Simulation summary

At the r2SCAN+rVV10 level, AsLuO<sub>3</sub> (R-3, no. 148) shows a unit cell volume (hexagonal axes, 30 atoms) of 462.3 Å³.
According to r2SCAN+rVV10, Zr<sub>8</sub>Fe<sub>3</sub>Ge (zirconium iron germanide) (P422, no. 89) has a unit cell volume (Z = 1) of 230.4 Å³.
At the r2SCAN meta-GGA level, Sc2PtAgAl4 (Amm2) shows a unit cell volume (Z = 2) of 280.9 Å³.
According to r2SCAN meta-GGA, Fe<sub>3</sub>B<sub>2</sub> (iron boride) (Immm, no. 71) has a unit cell volume of 89.60 Å³ and a number of atoms in the cell of 10.
At the DFT (PBE) level, Ge<sub>3</sub>N<sub>8</sub>Si<sub>2</sub>Sn (P1, no. 1) shows a unit cell volume of 162.2 Å³ and a number of atoms in the cell of 14.
According to DFT (PBEsol), CuInSe<sub>2</sub> (copper indium selenide) (Pmm2, no. 25) has a unit cell volume of 99.65 Å³, a number of atoms in the cell of 4 and a volume per atom of 24.91 Å³.
According to SevenNet-0 (machine-learned potential), CoGe (F-43m) has a unit cell volume of 150.0 Å³, a number of atoms in the cell of 8 and a volume per atom of 18.75 Å³.
At the SevenNet-0 (machine-learned potential) level, BaGa2O4 (P6322) shows a unit cell volume (Z = 2) of 231.8 Å³.
According to MACE-MPA-0 (machine-learned potential), CuIn<sub>2</sub>SnO<sub>6</sub> (copper indium tin oxide) (P-6m2, no. 187) has a unit cell volume of 129.5 Å³ and a number of atoms in the cell of 10.
According to DFT (PBEsol), RbCuBr3 (Pm-3m) has a unit cell volume (5 atoms) of 130.8 Å³ and a volume per atom of 26.16 Å³.
At the SCAN level, BrLaO (P4/nmm, no. 129) shows a unit cell volume of 129.7 Å³, a number of formula units Z of 2 and a volume per atom of 21.61 Å³.
According to HSE06 hybrid DFT, the Y-Pd-In compound YPdIn (P-62m, no. 189) has a unit cell volume of 196.3 Å³ and a number of formula units Z of 3.
At the r2SCAN meta-GGA level, AlIn<sub>3</sub>N<sub>4</sub> (aluminum indium nitride) (Cm, no. 8) shows a unit cell volume of 227.2 Å³ and a number of formula units Z of 2.
According to r2SCAN meta-GGA, CdS<sub>2</sub>SeZn<sub>2</sub> (R3m, no. 160) has a unit cell volume (hexagonal axes) of 402.9 Å³ and a number of atoms in the cell of 18.
According to MACE-MPA-0 (machine-learned potential), Cr4AuGeC2 (P-6m2) has a unit cell volume (8 atoms) of 92.25 Å³.
According to r2SCAN meta-GGA, La<sub>2</sub>Zn<sub>2</sub>O<sub>5</sub> (lanthanum zinc oxide) (Pnma, no. 62) has a unit cell volume (Z = 4) of 500.0 Å³ and a volume per atom of 13.89 Å³.
According to r2SCAN+U+rVV10, MoI3 (P63/mcm) has a unit cell volume (8 atoms) of 300.1 Å³.
According to r2SCANh, CaPbZr<sub>2</sub>O<sub>6</sub> (calcium lead zirconium oxide) (P1, no. 1) has a unit cell volume of 548.8 Å³, a number of formula units Z of 4 and a volume per atom of 13.72 Å³.
At the r2SCAN meta-GGA level, ScCrC<sub>2</sub> (scandium chromium carbide) (P4/nmm, no. 129) shows a unit cell volume of 83.18 Å³ and a number of formula units Z of 2.
According to r2SCAN meta-GGA, Dy<sub>2</sub>Pt<sub>2</sub>O<sub>7</sub> (dysprosium platinum oxide) (P2<sub>1</sub>, no. 4) has a unit cell volume (Z = 4) of 534.2 Å³.
At the LAK level, KNO2 (Amm2) shows a unit cell volume of 120.3 Å³ and a number of atoms in the cell of 8.
At the r2SCAN meta-GGA level, YNbO4 (C2/m) shows a unit cell volume of 367.0 Å³ and a number of formula units Z of 4.
At the r2SCAN+U level, CuLiO<sub>4</sub>Sb (Imma, no. 74) shows a unit cell volume (Z = 4) of 318.6 Å³.
At the r2SCAN meta-GGA level, AgTeO3 (P21/m) shows a unit cell volume of 276.6 Å³ and a number of formula units Z of 4.